Computed values

r2SCAN + spin-orbit coupling gives holes in La6MoO12 [R-3] (remark: The holes are so heavy that they may hop rather than move in bands, which the calculation assumes) a (S²σ/τ)_max at room temperature of 16 ×10¹⁰ W/(m K² s), a (S²σ/τ)_max at T = 600 K of 16 ×10¹⁰ W/(m K² s) and a (S²σ/τ)_max at T = 900 K of 14 ×10¹⁰ W/(m K² s).
r2SCAN + spin-orbit coupling predicts that conduction-band electrons in hexagonal calcium sulfate (CaSO₄) [P6₄22] has a (S²σ/τ)_max at room temperature of 3.3 ×10¹⁰ W/(m K² s), a (S²σ/τ)_max at T = 600 K of 9.0 ×10¹⁰ W/(m K² s) and a (S²σ/τ)_max at T = 900 K of 16 ×10¹⁰ W/(m K² s).
HSE06 + spin-orbit coupling gives positive charge carriers (holes) in monoclinic BaAs₂ [Pc] a (S²σ/τ)_max at room temperature of 13 ×10¹⁰ W/(m K² s), a (S²σ/τ)_max at T = 600 K of 23 ×10¹⁰ W/(m K² s) and a (S²σ/τ)_max at T = 900 K of 30 ×10¹⁰ W/(m K² s).
r2SCAN + spin-orbit coupling gives positive charge carriers (holes) in monoclinic Y₂MgPdO₆ [P2₁/c] a (S²σ/τ)_max at room temperature of 15 ×10¹⁰ W/(m K² s), a (S²σ/τ)_max at T = 600 K of 22 ×10¹⁰ W/(m K² s) and a (S²σ/τ)_max at T = 900 K of 24 ×10¹⁰ W/(m K² s).
r2SCAN + spin-orbit coupling predicts that conduction-band electrons in monoclinic HfTiS₄ [C2/m] (remark: The undoped crystal's own electrons and holes change the coefficient by 10 μV/K or more up to 10¹⁹ per cm³ at 600 K and up to 10²⁰ at 900 K, and the second set's often at heavier doping and lower temperature too. Those values, of which some even have their sign reversed, hang on the gap, and on giving electrons and holes the same relaxation time. r2SCAN usually makes a gap too narrow. HSE06 gives these bands a gap of 1.09 eV) has a (S²σ/τ)_max at room temperature of 19 ×10¹⁰ W/(m K² s), a (S²σ/τ)_max at T = 600 K of 51 ×10¹⁰ W/(m K² s) and a (S²σ/τ)_max at T = 900 K of 77 ×10¹⁰ W/(m K² s).
r2SCAN + spin-orbit coupling gives positive charge carriers (holes) in pekovite (SrSi₂B₂O₈) (remark: The holes are so heavy that they may hop rather than move in bands, which the calculation assumes) a (S²σ/τ)_max at room temperature of 5.9 ×10¹⁰ W/(m K² s), a (S²σ/τ)_max at T = 600 K of 7.9 ×10¹⁰ W/(m K² s) and a (S²σ/τ)_max at T = 900 K of 8.6 ×10¹⁰ W/(m K² s).
HSE06 + spin-orbit coupling gives positive charge carriers (holes) in tetragonal Cu₂BeGeS₄ [I-42m] a (S²σ/τ)_max at room temperature of 9.5 ×10¹⁰ W/(m K² s), a (S²σ/τ)_max at T = 600 K of 29 ×10¹⁰ W/(m K² s) and a (S²σ/τ)_max at T = 900 K of 57 ×10¹⁰ W/(m K² s).
HSE06 + spin-orbit coupling gives conduction-band electrons in hexagonal delafossite copper scandium oxide a (S²σ/τ)_max at T = 600 K of 42 ×10¹⁰ W/(m K² s) and a (S²σ/τ)_max at T = 900 K of 72 ×10¹⁰ W/(m K² s).
r2SCAN + spin-orbit coupling predicts that conduction-band electrons in trigonal BaMg₂P₂ [P-3m1] has a (S²σ/τ)_max at room temperature of 15 ×10¹⁰ W/(m K² s), a (S²σ/τ)_max at T = 600 K of 40 ×10¹⁰ W/(m K² s) and a (S²σ/τ)_max at T = 900 K of 66 ×10¹⁰ W/(m K² s).
HSE06 + spin-orbit coupling gives electrons in AgOCN [P21/m] a (S²σ/τ)_max at room temperature of 10 ×10¹⁰ W/(m K² s), a (S²σ/τ)_max at T = 600 K of 31 ×10¹⁰ W/(m K² s) and a (S²σ/τ)_max at T = 900 K of 55 ×10¹⁰ W/(m K² s).
HSE06 + spin-orbit coupling predicts that positive charge carriers (holes) in trigonal LaAgZnAs₂ [P3m1] has a (S²σ/τ)_max at room temperature of 8.1 ×10¹⁰ W/(m K² s), a (S²σ/τ)_max at T = 600 K of 28 ×10¹⁰ W/(m K² s) and a (S²σ/τ)_max at T = 900 K of 55 ×10¹⁰ W/(m K² s).
r2SCAN + spin-orbit coupling gives conduction-band electrons in monoclinic Pb₃GeO₅ [P2₁] a (S²σ/τ)_max at room temperature of 4.9 ×10¹⁰ W/(m K² s), a (S²σ/τ)_max at T = 600 K of 14 ×10¹⁰ W/(m K² s) and a (S²σ/τ)_max at T = 900 K of 23 ×10¹⁰ W/(m K² s).
HSE06 + spin-orbit coupling gives positive charge carriers (holes) in monoclinic Ba₂GaSnAs [P2₁/m] a (S²σ/τ)_max at room temperature of 4.2 ×10¹⁰ W/(m K² s), a (S²σ/τ)_max at T = 600 K of 11 ×10¹⁰ W/(m K² s) and a (S²σ/τ)_max at T = 900 K of 16 ×10¹⁰ W/(m K² s).
r2SCAN + spin-orbit coupling predicts that positive charge carriers (holes) in orthorhombic PtSnTe [Pca2₁] (remark: The undoped crystal's own electrons and holes change the coefficient by 10 μV/K or more up to 10¹⁹ per cm³ at 300 K, up to 10²⁰ at 600 K and up to 10²⁰ at 900 K, and the second set's often at heavier doping and lower temperature too. Those values hang on the gap, and on giving electrons and holes the same relaxation time. r2SCAN usually makes a gap too narrow. HSE06 gives these bands a gap of 0.17 eV) has a (S²σ/τ)_max at room temperature of 27 ×10¹⁰ W/(m K² s), a (S²σ/τ)_max at T = 600 K of 63 ×10¹⁰ W/(m K² s) and a (S²σ/τ)_max at T = 900 K of 81 ×10¹⁰ W/(m K² s).
r2SCAN + spin-orbit coupling gives conduction-band electrons in breyite (calcium metasilicate) a (S²σ/τ)_max at room temperature of 2.9 ×10¹⁰ W/(m K² s), a (S²σ/τ)_max at T = 600 K of 8.0 ×10¹⁰ W/(m K² s) and a (S²σ/τ)_max at T = 900 K of 14 ×10¹⁰ W/(m K² s).
r2SCAN + spin-orbit coupling gives holes in Ba4Ti3O10 [Fmm2] a (S²σ/τ)_max at room temperature of 18 ×10¹⁰ W/(m K² s), a (S²σ/τ)_max at T = 600 K of 28 ×10¹⁰ W/(m K² s) and a (S²σ/τ)_max at T = 900 K of 34 ×10¹⁰ W/(m K² s).
HSE06 + spin-orbit coupling predicts that conduction-band electrons in pyrite platinum diphosphide has a (S²σ/τ)_max at room temperature of 23 ×10¹⁰ W/(m K² s), a (S²σ/τ)_max at T = 600 K of 61 ×10¹⁰ W/(m K² s) and a (S²σ/τ)_max at T = 900 K of 98 ×10¹⁰ W/(m K² s).
r2SCAN + spin-orbit coupling gives positive charge carriers (holes) in trigonal BiScTeO₆ [P-31c] a (S²σ/τ)_max at T = 600 K of 20 ×10¹⁰ W/(m K² s) and a (S²σ/τ)_max at T = 900 K of 31 ×10¹⁰ W/(m K² s).
r2SCAN + spin-orbit coupling gives positive charge carriers (holes) in monoclinic Cu₂Al₂SeS₃ [C2] a (S²σ/τ)_max at room temperature of 10 ×10¹⁰ W/(m K² s), a (S²σ/τ)_max at T = 600 K of 31 ×10¹⁰ W/(m K² s) and a (S²σ/τ)_max at T = 900 K of 44 ×10¹⁰ W/(m K² s).
HSE06 + spin-orbit coupling gives holes in elpasolite Cs2NaScF6 [Fm-3m] (remark: The holes are so heavy that they may hop rather than move in bands, which the calculation assumes) a (S²σ/τ)_max at room temperature of 17 ×10¹⁰ W/(m K² s), a (S²σ/τ)_max at T = 600 K of 21 ×10¹⁰ W/(m K² s) and a (S²σ/τ)_max at T = 900 K of 21 ×10¹⁰ W/(m K² s).
HSE06 + spin-orbit coupling predicts that conduction-band electrons in trigonal InSiS₃ [P-31m] has a peak τ-scaled power factor σS²/τ at room temperature under the constraint abs(S) ≥ 100 μV K⁻¹ of 1.9 ×10¹⁰ W/(m K² s) and a peak τ-scaled power factor σS²/τ at 600 K under the constraint abs(S) ≥ 100 μV K⁻¹ of 6.1 ×10¹⁰ W/(m K² s).
r2SCAN + spin-orbit coupling gives positive charge carriers (holes) in rhombohedral PbTa₂V₂O₁₁ [R-3m] a (S²σ/τ)_max at room temperature of 13 ×10¹⁰ W/(m K² s), a (S²σ/τ)_max at T = 600 K of 25 ×10¹⁰ W/(m K² s) and a (S²σ/τ)_max at T = 900 K of 31 ×10¹⁰ W/(m K² s).
HSE06 + spin-orbit coupling gives conduction-band electrons in orthorhombic Sr₃In₂P₄ [Pnnm] a (S²σ/τ)_max at room temperature of 7.6 ×10¹⁰ W/(m K² s), a (S²σ/τ)_max at T = 600 K of 19 ×10¹⁰ W/(m K² s) and a (S²σ/τ)_max at T = 900 K of 28 ×10¹⁰ W/(m K² s).
r2SCAN + spin-orbit coupling predicts that holes in Pb7SnTe8 [Fm-3m] (remark: The undoped crystal's own electrons and holes change the coefficient by 10 μV/K or more up to 10¹⁹ per cm³ at 300 K, up to 10¹⁹ at 600 K and up to 10²⁰ at 900 K, and the second set's often at heavier doping and lower temperature too. Those values, of which some even have their sign reversed, hang on the overlap, and on giving electrons and holes the same relaxation time. r2SCAN can close a real gap. HSE06 gives these bands no gap) has a (S²σ/τ)_max at room temperature of 51 ×10¹⁰ W/(m K² s), a (S²σ/τ)_max at T = 600 K of 81 ×10¹⁰ W/(m K² s) and a (S²σ/τ)_max at T = 900 K of 95 ×10¹⁰ W/(m K² s).
HSE06 + spin-orbit coupling predicts that positive charge carriers (holes) in perovskite strontium hafnium sulfide [Pnma] has a (S²σ/τ)_max at room temperature of 4.9 ×10¹⁰ W/(m K² s) and a (S²σ/τ)_max at T = 900 K of 26 ×10¹⁰ W/(m K² s).
r2SCAN + spin-orbit coupling gives conduction-band electrons in orthorhombic YBiSn₂O₇ [Imma] a (S²σ/τ)_max at room temperature of 4.2 ×10¹⁰ W/(m K² s), a (S²σ/τ)_max at T = 600 K of 11 ×10¹⁰ W/(m K² s) and a (S²σ/τ)_max at T = 900 K of 16 ×10¹⁰ W/(m K² s).
r2SCAN + spin-orbit coupling predicts that electrons in Cd8Te7Se [F-43m] has a (S²σ/τ)_max at room temperature of 1.2 ×10¹⁰ W/(m K² s), a (S²σ/τ)_max at T = 600 K of 3.2 ×10¹⁰ W/(m K² s) and a (S²σ/τ)_max at T = 900 K of 5.8 ×10¹⁰ W/(m K² s).
HSE06 + spin-orbit coupling predicts that holes in Zn3BeSe4 [I-42m] has a (S²σ/τ)_max at room temperature of 7.0 ×10¹⁰ W/(m K² s), a (S²σ/τ)_max at T = 600 K of 25 ×10¹⁰ W/(m K² s) and a (S²σ/τ)_max at T = 900 K of 51 ×10¹⁰ W/(m K² s).
HSE06 + spin-orbit coupling predicts that electrons in HfZrO4 [P4/nbm] has a (S²σ/τ)_max at room temperature of 3.7 ×10¹⁰ W/(m K² s), a (S²σ/τ)_max at T = 600 K of 9.8 ×10¹⁰ W/(m K² s) and a (S²σ/τ)_max at T = 900 K of 17 ×10¹⁰ W/(m K² s).
r2SCAN + spin-orbit coupling predicts that positive charge carriers (holes) in cubic Al₄Sb₃As [P-43m] (remark: The undoped crystal's own electrons and holes change the coefficient by 10 μV/K or more up to 10¹⁸ per cm³ at 900 K, and the second set's often at heavier doping and lower temperature too. Those values hang on the gap, and on giving electrons and holes the same relaxation time. r2SCAN usually makes a gap too narrow. HSE06 gives these bands a gap of 1.23 eV) has a peak τ-scaled power factor σS²/τ at 600 K under the constraint abs(S) ≥ 100 μV K⁻¹ of 20 ×10¹⁰ W/(m K² s) and a peak τ-scaled power factor σS²/τ at 900 K under the constraint abs(S) ≥ 100 μV K⁻¹ of 43 ×10¹⁰ W/(m K² s).
r2SCAN + spin-orbit coupling gives positive charge carriers (holes) in skutterudite iridium triarsenide (remark: The undoped crystal's own electrons and holes change the coefficient by 10 μV/K or more up to 10¹⁸ per cm³ at 600 K and up to 10¹⁸ at 900 K, and the second set's often at heavier doping and lower temperature too. Those values hang on the gap, and on giving electrons and holes the same relaxation time. r2SCAN usually makes a gap too narrow. HSE06 gives these bands a gap of 0.78 eV) a (S²σ/τ)_max at room temperature of 0.96 ×10¹⁰ W/(m K² s), a (S²σ/τ)_max at T = 600 K of 2.8 ×10¹⁰ W/(m K² s) and a (S²σ/τ)_max at T = 900 K of 5.5 ×10¹⁰ W/(m K² s).
r2SCAN + spin-orbit coupling predicts that electrons in Sn2Se3S [P-1] (remark: The undoped crystal's own electrons and holes change the coefficient by 10 μV/K or more up to 10¹⁸ per cm³ at 600 K and up to 10¹⁹ at 900 K, and the second set's often at heavier doping and lower temperature too. Those values hang on the gap, and on giving electrons and holes the same relaxation time. r2SCAN usually makes a gap too narrow. HSE06 gives these bands a gap of 1.06 eV) has a (S²σ/τ)_max at room temperature of 8.6 ×10¹⁰ W/(m K² s), a (S²σ/τ)_max at T = 600 K of 23 ×10¹⁰ W/(m K² s) and a (S²σ/τ)_max at T = 900 K of 38 ×10¹⁰ W/(m K² s).